First-principles data

Formula	Space group	System	Method	Remark	Result
ScTi2SnN	P4/mmm	-	r2SCAN meta-GGA	-	resistivity–mean free path product along the worst axis 23.9 ×10⁻¹⁶ Ω m²
Ni4Sn2Sr	I4/mcm, #140	Ir in dilute solid solution	r2SCAN meta-GGA	it replaces Ni; with a chemical potential of 0.0 eV for the replaced atom	enthalpy of solution from the pure element 0.03 eV
AsCu6Se	P4mm, #99	-	r2SCAN+D4	-	shear elastic modulus 23 GPa; Young's modulus 60 GPa
F6PbRa	R-3, #148	-	HSE06 hybrid DFT	-	theoretical direct band gap 5.53 eV; bandgap calculated with spin–orbit coupling (SOC) 5.31 eV; theoretical direct gap Eg,dir with spin-orbit coupling included 5.43 eV
Cu2HgSeSnTe3	Cm, #8	hole transport	HSE06 with spin–orbit coupling	-	Seebeck coefficient at 600 K and a carrier concentration of 1e+18 cm⁻³ -68 uV/K; Seebeck coefficient at 600 K and a carrier concentration of 1e+19 cm⁻³ 216 uV/K; Seebeck coefficient at 600 K and a carrier concentration of 1e+20 cm⁻³ 164 uV/K; Seebeck coefficient at 600 K and a carrier concentration of 1e+21 cm⁻³ 65 uV/K
MgSe2Zn	Pmn2_1, #31	(010) slab, terminated by MgSe over MgSe, from the bulk band edges	HSE06 hybrid DFT	-	surface electron affinity 3.50 eV
a-Si22Sr17.6Ca4.4O36.4N19.6	-	-	r2SCAN meta-GGA	a learned potential made the glass	static dielectric constant 11.502
Cu6SnWSe8	F-43m	Sb on Sn's site, in the growth that favours it most	r2SCAN with HSE06 band edges	further charges may be stable	formation energy at the VBM for charge state 0 0.04 eV; formation energy at the VBM for charge state -1 1.15 eV
AuCu4Tb	F-43m, #216	(100) slab, terminated by half a plane of Au over 2 Cu	r2SCAN meta-GGA	-	outward displacement of the outermost Au atoms relative to the slab centre -0.34 Å
Al2MgPt2	Pmmn, #59	-	r2SCAN meta-GGA	-	elastic modulus c11 189 GPa; elastic modulus c12 81.7 GPa; elastic modulus c13 130 GPa; elastic modulus c22 192 GPa; elastic modulus c23 100 GPa; elastic modulus c33 184 GPa
Zn2PdIrS5	C2	-	r2SCAN+rVV10	-	crystallographic density Dx 6.02 g/cm³; energy relative to the most stable decomposition products 92 meV/atom; energy of cohesion 4.04 eV per atom; electronic density of states at the Fermi level N(EF) 0.16 per eV per atom
B2Ir2Sr	Fddd, #70	-	r2SCAN meta-GGA	-	Sr-projected mean phonon frequency 132 cm⁻¹; Ir-projected mean phonon frequency 149 cm⁻¹; B-projected mean phonon frequency 530 cm⁻¹
K2TiBr4I2	C2/m	-	HSE06 hybrid DFT	-	theoretical Eg 2.44 eV
O5TeTl4	P-1, #2	-	r2SCAN meta-GGA	-	E above hull 34 meV/atom; energy of cohesion 3.40 eV per atom; crystallographic density Dx 9.09 g/cm³; formation energy with SOC -0.852 eV per atom
GaMgSn	I4mm, #107	-	r2SCAN meta-GGA	-	interband part of Im ε(ω) at a photon energy of 3 eV 8.0; interband part of Im ε(ω) at a photon energy of 5 eV 1.6
MoPt2	Cmcm, #63	-	r2SCAN meta-GGA	-	Mo 4d PDOS at EF (states/eV/Mo atom) 0.99; Pt 5d PDOS at EF (states/eV/Pt atom) 0.43
O6SbTiY	P-31c, #163	-	r2SCAN meta-GGA	-	phonon cut-off frequency ν_max 731 cm⁻¹; highest LO phonon frequency at Γ 731 cm⁻¹; ⟨ωph⟩ 379 cm⁻¹; θD (from mean phonon frequency) 727 K; width of the widest forbidden frequency range between phonon bands 15 cm⁻¹; zero-point vibrational energy 70.4 meV/atom
Bi4O4Se3	Amm2	-	rev-vdW-DF2	-	magnetization M 0.00 μB/atom
CGaTi2 MAX phase	P6_3/mmc, #194	-	r2SCAN meta-GGA	-	dν/dP of the highest-wavenumber mode 4.2 cm-1/GPa; mode Grüneisen parameter of the highest-frequency phonon 0.99; minimum mode Grüneisen parameter for frequencies at or above 50 cm-1 0.94; B 150 GPa
NbO9Te3	Cc, #9	-	r2SCAN meta-GGA	-	E above hull 99 meV/atom; energy of cohesion 4.42 eV per atom; crystallographic density Dx 5.26 g/cm³; formation energy with SOC -1.425 eV per atom
a-Zn11.1Sn10.7Zr8.4Al8.1O61.6	-	-	r2SCAN+rVV10	a learned potential made the glass	average BEC of Al 2.93 e; average BEC of O -2.15 e; average BEC of Sn 4.04 e; average BEC of Zn 2.18 e; average BEC of Zr 4.92 e
Cd3MgTe4	P-43m, #215	H_i defect, at the chemical potential limit most favorable to the defect	r2SCAN+rVV10 with HSE06 band edges	-	formation energy at the VBM for charge state +1 1.08 eV; formation energy at the VBM for charge state 0 2.65 eV; formation energy at the VBM for charge state -1 3.37 eV
Cs2F6LiNi	C2/m, #12	-	r2SCAN+U	-	E_f -2.68 eV per atom
I6Mg2V	C2/m, #12	temperature: 300	Boltzmann equation in r2SCAN+U+rVV10	without scattering by spins	orientation-averaged phonon thermal conductivity at T = 300 K from r²SCAN+U Boltzmann transport calculations 2.92 W m⁻¹ K⁻¹; smallest principal value of the lattice thermal conductivity tensor at 300 K from the Boltzmann transport equation with r²SCAN+U 0.62 W m⁻¹ K⁻¹
Be4PoTe3	P-43m, #215	-	HSE06+D3	-	theoretical Eg 2.05 eV
NiPtSi2	P2_1/m, #11	at T = 600 K	r2SCAN meta-GGA	-	median free path of the heat carriers 22 nm; median heat-carrier speed 2.6 km/s; median relaxation time of heat-carrying phonons 7.5 ps
S3SbSc	Pnma, #62	-	HSE06 hybrid DFT	-	theoretical Eg 2.11 eV
C32H20Cl4Cu2N2O8	C2/m, #12	-	r2SCAN+rVV10	-	nitrogen electric field gradient (Vzz) -8.79 ×10²¹ V/m²; electric field gradient asymmetry η at the nitrogen nucleus 0.44; absolute value of the nuclear quadrupole coupling constant of nitrogen 4.35 MHz; highest pure quadrupole resonance frequency of nitrogen 3.74 MHz; copper electric field gradient (Vzz) -17.9 ×10²¹ V/m²; electric field gradient asymmetry η at the copper nucleus 0.08
Al2CO (aluminum monoxycarbide)	I-42d, #122	-	r2SCAN+rVV10	-	shear elastic modulus 88 GPa; Young's modulus 226 GPa
CoGeO4Zn	P4_122, #91	-	HSE06 hybrid DFT	-	theoretical Eg 3.44 eV
AgCl6MnV	P-31c, #163	-	r2SCAN+U	-	saturation magnetization 0.39 T
Ba2CdO6Pu	P2_1/c, #14	-	r2SCAN+U	-	mean Bader basin volume V_Bader of Ba 23.5 Å3; mean Bader basin volume V_Bader of Cd 13.7 Å3; mean Bader basin volume V_Bader of Pu 13.4 Å3; mean Bader basin volume V_Bader of O 14.0 Å3